Simulation summary

| crystal | space group | case | theory | remark | result | observed |
|---|---|---|---|---|---|---|
| GaN2Ti3 | P63/mmc, no. 194 | - | r²SCAN | - | bulk modulus 195 GPa | - |
| S2O5F2 | P-421c | (110) surface | r2SCAN+rVV10 | - | surface energy 0.10 J/m2 | - |
| trigonal CaIr2P2(0001) covered by hexagonal NiSb(0001) | - | - | r2SCAN+rVV10 | - | shortest distance across 2.08 Å | - |
| Cl6K3Mn | P21/c, no. 14 | - | r2SCAN+U+rVV10 | - | field gradient Vzz (Mn) -5.15 ×10²¹ V/m²; field gradient's asymmetry (Mn) 0.10; quadrupole coupling size (Mn) 41.1 MHz; highest NQR line (Mn) 12.3 MHz | - |
| AuMgTiZn | F-43m, no. 216 | - | r²SCAN | - | mean Bader charge (Mg) 1.60 e; mean Bader charge (Ti) 1.35 e; mean Bader charge (Au) -2.15 e; mean Bader charge (Zn) -0.79 e | - |
| La2Sn5(171) surface | Cmmm, no. 65 | La2Sn5 termination above La2Sn5 | r²SCAN | - | work function 3.52 eV | - |
| In3GaP2Sb2 | Pmm2 | - | HISS+SOC | - | mean electron mass 0.07 m_e | - |
| interface between Al3Sc(111) and WO3(010) | - | - | r2SCAN+rVV10 | this method failed its lab check | work of separation 1.67 J/m²; work of adhesion (at most twice the metal's surface energy) 1.67 J/m²; contact angle 83 degrees | - |
| B2Ru2Tb | I4/mmm, no. 139 | - | GGA-PBEsol | - | density 9.171 g/cm³; mean distance to the nearest neighbour 2.293 Å; lattice constant a 3.884 Å; lattice constant c 9.186 Å; mean distance from the Ru site to its 4 nearest neighbours 2.114 Å | - |
| Au2BaIn2 | I4/mmm, no. 139 | - | r²SCAN | - | unscreened plasma energy of free electrons 5.31 eV; least unscreened plasma energy over polarisations 4.42 eV; lowest plasmon 9.96 eV; plasmonic quality −ε1/ε2 at 633 nm 0.63; sunlight absorbed by an opaque piece 36 %; daylight through a 10 nm film 34 % | - |
| FeB4 | Pnnm | - | r²SCAN | - | mean Bader basin volume (Fe) 8.0 Å³; mean Bader basin volume (B) 6.9 Å³ | - |
| Al3Ga2InP6 | R3, no. 146 | with the lattice vectors of InGa2Al3As6 | r²SCAN | - | mean distance to the nearest neighbour 2.464 Å; mean distance from the P site to its 4 nearest neighbours 2.488 Å | - |
| N2SSc3 | P63/mmc, no. 194 | - | r²SCAN | - | energy of formation -2.14 eV/atom | - |
| O6PbSeW | P-1, no. 2 | - | r²SCAN | - | electrons per atom (filled shells, Pb 6s) 1.9; band centre from the valence band top (filled shells, Pb 6s) -5.06 eV; electrons per atom (filled shells, Pb 6p) 0.8; band centre from the valence band top (filled shells, Pb 6p) -3.62 eV; electrons per atom (filled shells, W 5d) 3.1; band centre from the valence band top (filled shells, W 5d) -4.47 eV | - |
| CrNi4Sc | F-43m, no. 216 | - | r²SCAN | - | interband ε2 (0.5 eV) 90; interband ε2 (0.75 eV) 91; interband ε2 (1 eV) 63; interband ε2 (1.25 eV) 40; interband ε2 (1.5 eV) 30; interband ε2 (2 eV) 19 | - |
| Ba3Si4Zn2 | C2/m, no. 12 | - | r²SCAN | - | energy of formation -0.49 eV/atom | - |
| ordered ScTe0.5S0.5 | P63/mmc, no. 194 | - | r²SCAN | - | interband ε2 (0.5 eV) 60; interband ε2 (0.75 eV) 41; interband ε2 (1 eV) 28; interband ε2 (1.25 eV) 15; interband ε2 (1.5 eV) 13; interband ε2 (2 eV) 13 | - |
| Na3LiSe2 | P-4m2 | - | BEEF-vdW | - | energy of formation -1.12 eV/atom | - |
| zinc monoantimonide | Imm2, no. 44 | - | r2SCAN+rVV10 | - | energy of formation -0.02 eV/atom | ZnSb (Pbca): formation enthalpy -3.6 kcal/mol (298 K) |
| CaInCrF6 | P312 | - | r²SCAN | - | lowest optical phonon at the zone centre (negative if imaginary) 45.44 cm⁻¹ | - |
| CaCN2 | R-3m | - | an estimate of Ce³⁺'s light (r2SCAN+U ΔSCF and a learned potential's force constants) | - | estimated Stokes shift of Ce³⁺ 0.16 eV; estimated width of each of Ce³⁺'s two emission bands at 300 K 171 meV | - |
| 6H-Ba3NiO9Ru2(0001) surface | - | half a layer of Ni termination above BaO3, from the bulk band edges | HSE | - | surface ionization energy 5.54 eV | - |
| cubic BP(110) covered by tetragonal CrO2(110) | - | - | r2SCAN+rVV10 | - | shortest distance across 1.44 Å; interface dipole 0.96 eV | - |
| palladium diselenide | P21/c, no. 14 | calculated at 300 K | r2SCAN+rVV10 | - | lattice thermal conductivity within one 100 nm grain (a) 2.5 W/(m K); lattice thermal conductivity within one 100 nm grain (b) 7.3 W/(m K); lattice thermal conductivity within one 100 nm grain (c) 11 W/(m K) | - |